Computed values

At the PBEsol level, InPd₄Pt₂(100) in C2/m (8.6 Å slab) shows a γ_surf of 2.11 J m⁻².
According to r²SCAN, As₂LaPd₃ in C2/m has a plasma frequency of 2.37 eV, a root-mean-square Fermi velocity of 3.08 ×10⁵ m/s, a figure of merit ρ0λ of 28.9 ×10⁻¹⁶ Ω m², a lowest Drude plasma frequency of 1.67 eV, a maximum plasma frequency of 2.90 eV and a ρλ along the most favorable axis of 20.7 ×10⁻¹⁶ Ω m².
According to HSE06, the F_S defect in K₃O₃SV in P2₁/m has a (+1/0) defect level above the top of the valence band of 2.90 eV, a (+1/0) defect level below the bottom of the conduction band of 1.44 eV and a (0/−1) defect level above the top of the valence band of 4.08 eV.
According to HSE06, SnO2 in Fddd has a calculated band gap Eg of 3.35 eV. When SnO2 (P42/mnm) is measured, the band gap is 3.6 eV (n-type).
According to r²SCAN, KLiCrO4 in I-4 (-1% biaxial strain in the (001) plane) has a calculated direct gap Eg,dir of 3.189 eV.
At the r²SCAN level, the (100) surface of ZnSc2O4 in Fd-3m (remark: may be polar) shows a γ_surf of 1.73 J m⁻².
At the r2SCAN+rVV10 level, C₁₀H₈CdClN₃O₂ in P-1 shows an E_form of -0.26 eV/atom.
At the Boltzmann equation in the hybrid HSE06 level, KCuO2 in Pmmm (temperature: 300) shows a mean phonon thermal conductivity at 300 K from Boltzmann transport with the HSE06 hybrid functional of 10.90 W m⁻¹ K⁻¹, a κL along the lowest-κL direction (HSE06, 300 K) of 2.44 W m⁻¹ K⁻¹, a κ_lat anisotropy (most conductive over least conductive direction) at T = 300 K in HSE06 of 11.3, a mean relative phonon linewidth at 300 K (HSE06) of 4.1 % and an off-diagonal fraction κOD/κL at 300 K from phonon Boltzmann transport at the HSE06 level of 2.61 %.